Computed values

When PrZn2 (Imma) is calculated with PBEsol, quasi-harmonic to first order, at constant pressure, with the electrons' part, if any, the heat capacity at constant pressure at 300 K by PBEsol is 76.5 J/(mol K).

When La3Th (Pm-3m) is calculated with PBEsol, quasi-harmonic to first order, at constant pressure, with the electrons' part, if any, the heat capacity at constant pressure at 300 K by PBEsol is 104.4 J/(mol K).

When La4Sb3 (#220) is calculated with PBEsol, quasi-harmonic to first order, at constant pressure, with the electrons' part, if any, the heat capacity at constant pressure at 300 K by PBEsol is 178.5 J/(mol K).

We ran PBEsol, quasi-harmonic to first order, at constant pressure, with the electrons' part, if any on RhY2B6 (#51) and found that its heat capacity at constant pressure at 300 K by PBEsol is 158.4 J/(mol K).

We ran PBEsol, quasi-harmonic to first order, at constant pressure, with the electrons' part, if any on Cd4Pt2Ba (#136) and found that its heat capacity at constant pressure at 300 K by PBEsol is 176.4 J/(mol K).

When LiGeBO4 (#82) is calculated with PBEsol, quasi-harmonic to first order, at constant pressure, the heat capacity at constant pressure at 300 K by PBEsol is 109.9 J/(mol K).

When KLaF4 (P4/mmm) is calculated with PBEsol, quasi-harmonic to first order, at constant pressure, with the electrons' part, if any, the heat capacity at constant pressure at 300 K by PBEsol is 141.0 J/(mol K).

We ran PBEsol, quasi-harmonic to first order, at constant pressure on orthorhombic lanthanum orthotantalate (LaTaO4) and found that its heat capacity at constant pressure at 300 K by PBEsol is 119.4 J/(mol K).

When CsCl-type TlY is calculated with PBEsol, quasi-harmonic to first order, at constant pressure, with the electrons' part, if any, the heat capacity at constant pressure at 300 K by PBEsol is 51.2 J/(mol K).

We ran PBEsol, quasi-harmonic to first order, at constant pressure, with the electrons' part, if any on MgPd6BBi (#131) and found that its heat capacity at constant pressure at 300 K by PBEsol is 215.1 J/(mol K).

When Be3ThLa2Si3 (#194) is calculated with PBEsol, quasi-harmonic to first order, at constant pressure, with the electrons' part, if any, the heat capacity at constant pressure at 300 K by PBEsol is 196.2 J/(mol K).

We ran PBEsol, quasi-harmonic to first order, at constant pressure on PaCsO3 (#221) and found that its heat capacity at constant pressure at 300 K by PBEsol is 111.5 J/(mol K).

We ran PBEsol, quasi-harmonic to first order, at constant pressure, with the electrons' part, if any on AlMoSi (#43) and found that its heat capacity at constant pressure at 300 K by PBEsol is 66.6 J/(mol K).

When La3Se4 (#220) is calculated with PBEsol, quasi-harmonic to first order, at constant pressure, with the electrons' part, if any, the heat capacity at constant pressure at 300 K by PBEsol is 177.8 J/(mol K).

When RbB6 (Pm-3m) is calculated with PBEsol, quasi-harmonic to first order, at constant pressure, the heat capacity at constant pressure at 300 K by PBEsol is 107.8 J/(mol K).

When BeRu2NdC (#63) is calculated with PBEsol, quasi-harmonic to first order, at constant pressure, with the electrons' part, if any, the heat capacity at constant pressure at 300 K by PBEsol is 106.0 J/(mol K).

When Li11Sr2N5 (Cmmm) is calculated with PBEsol, quasi-harmonic to first order, at constant pressure, with the electrons' part, if any, the heat capacity at constant pressure at 300 K by PBEsol is 347 J/(mol K).

When Pt4YGe12 (#204) is calculated with PBEsol, quasi-harmonic to first order, at constant pressure, with the electrons' part, if any, the heat capacity at constant pressure at 300 K by PBEsol is 420 J/(mol K).

We ran PBEsol, quasi-harmonic to first order, at constant pressure on Th2Au2InAl (P-4m2) and found that its heat capacity at constant pressure at 300 K by PBEsol is 147.6 J/(mol K).

We ran PBEsol, quasi-harmonic to first order, at constant pressure, with the electrons' part, if any on CaGeN2 (#122) and found that its heat capacity at constant pressure at 300 K by PBEsol is 75.6 J/(mol K).

We ran PBEsol, quasi-harmonic to first order, at constant pressure on MoAsP (#36) and found that its heat capacity at constant pressure at 300 K by PBEsol is 66.6 J/(mol K).

We ran PBEsol, quasi-harmonic to first order, at constant pressure on NbCaN2 (#166) and found that its heat capacity at constant pressure at 300 K by PBEsol is 82.4 J/(mol K).

We ran PBEsol, quasi-harmonic to first order, at constant pressure on strontium fluorosilicate (SrSiF6) (#166) and found that its heat capacity at constant pressure at 300 K by PBEsol is 161.6 J/(mol K).

We ran PBEsol, quasi-harmonic to first order, at constant pressure on Al2FeZr6 (#189) and found that its heat capacity at constant pressure at 300 K by PBEsol is 219.6 J/(mol K).

When ReTa (#221) is calculated with PBEsol, quasi-harmonic to first order, at constant pressure, the heat capacity at constant pressure at 300 K by PBEsol is 48.2 J/(mol K).

When Ga3Si5P2 (#51) is calculated with PBEsol, quasi-harmonic to first order, at constant pressure, with the electrons' part, if any, the heat capacity at constant pressure at 300 K by PBEsol is 214 J/(mol K).

When PtPd2TbSi (#99) is calculated with PBEsol, quasi-harmonic to first order, at constant pressure, with the electrons' part, if any, the heat capacity at constant pressure at 300 K by PBEsol is 120.5 J/(mol K).

We ran PBEsol, quasi-harmonic to first order, at constant pressure, with the electrons' part, if any on Al6Ba2S11 (#1) and found that its heat capacity at constant pressure at 300 K by PBEsol is 412 J/(mol K).

We ran PBEsol, quasi-harmonic to first order, at constant pressure, with the electrons' part, if any on NiY6I10 (#2) and found that its heat capacity at constant pressure at 300 K by PBEsol is 422 J/(mol K).

When TiZrN2 (#166) is calculated with PBEsol, quasi-harmonic to first order, at constant pressure, with the electrons' part, if any, the heat capacity at constant pressure at 300 K by PBEsol is 78.8 J/(mol K).

When tetragonal LaVO4 (I41/amd) is calculated with PBEsol, quasi-harmonic to first order, at constant pressure, the heat capacity at constant pressure at 300 K by PBEsol is 114.0 J/(mol K).

When Yb3LuPd4 (Im-3m) is calculated with PBEsol, quasi-harmonic to first order, at constant pressure, with the electrons' part, if any, the heat capacity at constant pressure at 300 K by PBEsol is 209.6 J/(mol K).